Formula & Space group & System & Method & Remark & Electronic heat capacity coefficient [mJ/(mol K²)] \\
\hline
NbAsS & Immm & -3% [001] uniaxial strain & PBEsol+DMFT & - & 6.534 \\
hexagonal Fe$_3$HoZn$_2$ & P6/mmm & - & PBEsol+DMFT & - & 104.46 \\
Mo$_3$Rh$_2$Co & P$\bar{6}$m2 & 4 GPa & PBEsol+DMFT & - & 20.862 \\
Ti$_6$CO$_2$ & P$\bar{3}$1m & - & PBEsol+DMFT & - & 23.193 \\
Ni$_5$Ag$_3$ & Fmmm & - & PBEsol+DMFT & - & 115.36 \\
CuO$_2$F & C222$_1$ & - & PBEsol+DMFT & - & 2.212 \\
T′-La$_2$CuO$_4$ & I4/mmm & (110) plane strained biaxially by +3% & PBEsol+DMFT & doubtful: the run may have ended in a false, metastable or unconverged electronic or spin state & 2.163 \\
PdPbI$_6$ & R$\bar{3}$m & - & PBEsol+DMFT & - & 5.864 \\